Computed values

r²SCAN+U predicts that Mn2Na14O9 (P-3) has a main component Vzz of the EFG tensor at Mn of -0.25 ×10²¹ V/m², an asymmetry parameter η of the Mn EFG tensor of 0.00, a Mn quadrupolar coupling constant CQ (absolute value) of 1.99 MHz and a highest NQR transition frequency for Mn of 0.596 MHz.